Simulation summary

We ran GGA-PBEsol on AgHg2GaS2Se2 (space group Cm) and found that its volume is 24.7 Å³ per atom.
When a (01-12)-oriented Sc17B36Te surface (space group R-3m) is calculated with r2SCAN meta-GGA, the surface energy is 2.12 J/m².
We ran r2SCAN+rVV10 on Rb3Mg2BrCl6 (space group I4/mmm) and found that its shear modulus is 14 GPa and its Young's modulus is 35 GPa.
We ran r2SCAN meta-GGA on Mg3HfCu8 (space group P3m1) and found that its field gradient Vzz (Hf) is -5.47 ×10²¹ V/m², its field gradient's asymmetry (Hf) is 0.00, its quadrupole coupling size (Hf) is 445 MHz and its highest NQR line (Hf) is 95.4 MHz.